Computed values

| Formula | Space group | Case | Functional | Remark | Result | expt. |
|---|---|---|---|---|---|---|
| LuPtSn | P31m | neutral Sn antisite on the Pt site (Sn_Pt) (next to 3 Lu and 6 Sn), simulation box of 27 atoms | SOGGA11 | - | D(E) averaged from about 0.4 eV below to about 0.4 eV above EF 0.309 states/eV per atom | - |
| KCa2NpO6 | R3 | 237Np Mössbauer effect | r2SCAN meta-GGA | - | Np isomer shift relative to NpAl2 -83 mm/s; signed quadrupole coupling constant (QCC) of Np 18.40 mm/s; electric field gradient Vzz at Np 9.40 ×10²¹ V/m²; Np-site field-gradient asymmetry parameter 0.00 | - |
| CaPt2Ge2(100) surface | P4/nmm | - | r2SCAN meta-GGA | - | WF 4.01 eV | - |
| InGaAlSb3 | Imm2 | - | r²SCAN+rVV10 | - | B0 53 GPa | - |
| Li(H2Se)(SeH) | C2/m | - | r²SCAN+rVV10 shifted to the HSE06 gap | - | optical absorption edge at 1 μm⁻¹ (direct transitions only) 4.32 eV; theoretical onset–gap separation (E_onset − E_gap) 0.09 eV; optical absorption edge at 10 μm⁻¹ (direct transitions only) 4.73 eV; linear absorption coefficient (direct transitions, 589 nm) 0.00 per μm; limiting efficiency of a 0.5-micrometre-thick solar cell based on the direct absorption spectrum 0.0 % | - |
| Mg2RuSi2 | C2/m | - | r2SCAN meta-GGA | - | unscreened plasma frequency 3.61 eV; Fermi-surface rms average of vF 4.81 ×10⁵ m/s; figure of merit ρ0λ 19.5 ×10⁻¹⁶ Ω m²; plasma frequency along the direction where it is lowest 3.10 eV; maximum plasma frequency 4.14 eV; figure of merit ρλ along the optimal transport axis 14.5 ×10⁻¹⁶ Ω m² | - |
| InSbS | C2/m | CB electrons | r²SCAN+SOC | - | Seebeck coefficient (1e+18 cm⁻³ doping, 600 K) -452 uV/K; Seebeck coefficient (1e+19 cm⁻³ doping, 600 K) -261 uV/K; Seebeck coefficient (1e+20 cm⁻³ doping, 600 K) -114 uV/K; Seebeck coefficient (1e+21 cm⁻³ doping, 600 K) -77 uV/K | - |
| BaCuTeF | P4/nmm | - | r2SCAN meta-GGA | - | theoretical band gap 1.23 eV | band gap 2.3 eV (298 K, bulk sample) |
| NiRh4Ir7 | P-1 | - | r2SCAN meta-GGA | - | magnetic moment 0.19 μ_B/atom | - |
| InAl5As3P3 | P3m1 | - | B3LYP | - | theoretical band gap 1.94 eV | - |
| Rb3HgCl5 | I4/mcm | - | HSE06 hybrid DFT | - | theoretical minimum direct energy gap 3.97 eV; theoretical band gap with SOC 3.91 eV; theoretical min. direct gap (incl. SOC) 3.95 eV | - |
| Ca10Bi3Sb3 | P-62m | - | r²SCAN+rVV10 | - | C11 96.4 GPa; C12 24.4 GPa; C13 17.4 GPa; C33 53.6 GPa; C44 22.0 GPa | - |
| CuGaTeS | I-42d | random alloy | r²SCAN+rVV10 | - | formation energy from the elements -0.46 eV per atom | - |
| MgHf2Zr | P4/mmm | - | r2SCAN meta-GGA | - | L* (CIELAB colour) 80; colour parameter a* 4; CIELAB b* (+ yellow, − blue) 2; metric chroma C*ab 4 | - |
| MnNi2Pt3(103) surface | P4/mmm | - | r2SCAN meta-GGA | - | specific surface energy 2.11 J m-2 | - |
| RbLiZnS2 | I-4m2 | - | r2SCAN meta-GGA | - | ⟨V_Bader⟩(Rb) 27.1 Å3; ⟨V_Bader⟩(Li) 3.2 Å3; ⟨V_Bader⟩(Zn) 13.7 Å3; ⟨V_Bader⟩(S) 32.0 Å3 | - |
| Na6Mn3Br14 | P3 | - | HSE06 hybrid DFT | - | theoretical minimum direct energy gap 1.33 eV | - |
| Ca2HfTiAs4 | P2/m | - | r2SCAN meta-GGA | - | ε″ (interband, 0.5 eV) 4.8; ε″ (interband, 0.75 eV) 8.0; ε″ (interband, 1 eV) 19; ε″ (interband, 1.25 eV) 21; ε″ (interband, 1.5 eV) 18; ε″ (interband, 2 eV) 9.3 | - |
| monoclinic zirconia | P21/c | vacancy–Ta defect pair (Va_O–Ta_Zr) | r2SCAN meta-GGA | - | lowest total energy found for defects 4.91 Å apart minus that of the nearest pair in the +3 charge state -0.09 eV; lowest total energy found for defects 5.02 Å apart minus that of the nearest pair in the +3 charge state -0.07 eV | - |
| CsSrAsSe4 | P212121 | - | HSE06 hybrid DFT | - | theoretical minimum direct energy gap 1.84 eV | - |
| V2CuZn | Pmma | - | r2SCAN meta-GGA | - | Fermi-level density of states 0.55 per eV per atom | - |
| titanium triselenide | P21/m | - | r²SCAN+rVV10 | - | ρ_calc 5.44 g cm⁻³; energy above the convex hull of competing phases 11 meV atom⁻¹; cohesive energy per atom 4.22 eV per atom | - |
| amorphous hafnium zirconium oxide (Hf0.63Zr0.37O2) | - | - | r²SCAN+rVV10 | a learned potential made the glass | density d 7.98 g cm⁻³ | - |
| pre-perovskite lead titanate | I4/m | CB electrons | r²SCAN+SOC | - | Seebeck coefficient (1e+18 cm⁻³ doping, 300 K) -528 uV/K; Seebeck coefficient (1e+19 cm⁻³ doping, 300 K) -332 uV/K; Seebeck coefficient (1e+20 cm⁻³ doping, 300 K) -151 uV/K; Seebeck coefficient (1e+21 cm⁻³ doping, 300 K) -30 uV/K | - |
| V8W3Al | R3m | - | r2SCAN meta-GGA | - | L* (CIELAB colour) 82; colour parameter a* -2; CIELAB b* (+ yellow, − blue) 3; metric chroma C*ab 3 | - |
| Ba2AuSe | Pmmn | - | r²SCAN+rVV10 | metallic, and in good metals electrons carry most of the heat | B/G ratio 2.16; speed of sound (longitudinal) 2.96 km s⁻¹; transverse elastic wave velocity vt 1.59 km s⁻¹; Debye sound velocity vD 1.77 km s⁻¹; ΘD 160 K; κ_min 0.31 W/(m·K) | - |
| gallium(III) telluride | Cc | O substituting for Te (O_Te), at (0.13, 0.42, 0.36) on Wyckoff site 4a, growth optimized to form this defect | r²SCAN+rVV10 with HSE06 band edges | - | formation energy (EF = Eg/2) 1.16 eV | - |
| WMo35N19 | Cm | - | r2SCAN meta-GGA | - | rigidity modulus 149 GPa; elastic modulus (E) 386 GPa | - |
| Ga3AlN4 | Pm | at 300 kelvin | r2SCAN meta-GGA | - | a-axis phonon thermal conductivity κph 130 W/(m·K); b-direction phonon thermal conductivity kph 160 W/(m·K); κph ∥ c 130 W/(m·K) | - |
| Zr4Nb3 | P21/m | - | r2SCAN meta-GGA | - | L* (CIELAB colour) 78; colour parameter a* 4; CIELAB b* (+ yellow, − blue) 2; metric chroma C*ab 5 | - |
| InGaN2 | I-42d | Mg substituting for Ga (Mg_Ga) | HSE06 hybrid DFT | - | (0/-) defect level above the top of the valence band 0.04 eV; (0/-) defect level below the bottom of the conduction band 1.45 eV | - |
| Sc2Pt2Ga3Al(010) surface | Cm | 10.5 Å thin film | optB88-vdW | - | D(E) averaged from about 0.2 eV below to about 0.2 eV above EF 0.524 states/eV per atom | - |